Computed values

Compound & Space group & Method & Result \\
\hline
Ga3Al2P3Bi2 & R3m, #160 & MACE-MPA-0 (machine-learned potential) & unit-cell volume (hexagonal axes) 764.7 Å³; number of atoms in the cell 30 \\
Zn3Al2S5Se & R3, #146 & DFT-HSE06 & unit-cell volume (hexagonal axes, 33 atoms) 710.3 Å³ \\
Tb5Se4 & R-3m, #166 & DFT-r2SCAN & unit-cell volume (hexagonal axes) 687.4 Å³; number of formula units Z 3 \\
Ge3Si4C5 & P3m1, #156 & DFT-PBEsol & unit-cell volume (Z = 1) 149.5 Å³; volume per atom 12.46 Å³ \\
InGaAl3As5 & Imm2, #44 & GFN1-xTB (tight binding) & unit-cell volume 458.1 Å³; number of atoms in the cell 20 \\
Sr2GaSi & C2 & SG4 & unit-cell volume 228.5 Å³; number of atoms in the cell 8 \\
Cs2Mn3S4 & Ibam, #72 & DFT-PBE & unit-cell volume 932.8 Å³; number of atoms in the cell 36 \\
Ag3Cu3Bi2 & Pmm2, #25 & PET-MAD-S 1.6 (machine-learned potential) & unit-cell volume 148.0 Å³; number of formula units Z 1; volume per atom 18.50 Å³ \\
Mg2Ni3Ga & R-3m, #166 & DFT-r2SCAN & unit-cell volume (hexagonal axes, Z = 3) 243.5 Å³; volume per atom 13.53 Å³ \\
Y3RuTl3Ge2 & P-62m, #189 & DFT-HSE06 & unit-cell volume (Z = 1) 204.0 Å³ \\
Hf3Mo3Sn2 & R32, #155 & SevenNet-l3i5 (machine-learned potential) & unit-cell volume (hexagonal axes) 453.9 Å³; number of atoms in the cell 24 \\
Ru2ZrSi & Cmcm & DFT-r2SCAN & unit-cell volume (Z = 4) 241.8 Å³; volume per atom 15.11 Å³ \\
orthorhombic PdSe2 & Pbca & HSE06+D3 & unit-cell volume 250.3 Å³; number of atoms in the cell 12 \\
ScTi4C4N & I4/m, #87 & DFT-r2SCAN & unit-cell volume 208.0 Å³; number of formula units Z 2 \\
CoO & P42/mmc, #131 & r2SCAN+U & unit-cell volume (Z = 6) 142.1 Å³ \\
antiperovskite Sc3BPb & - & MACE-MPA-0 (machine-learned potential) & unit-cell volume 102.9 Å³; number of atoms in the cell 5; volume per atom 20.59 Å³ \\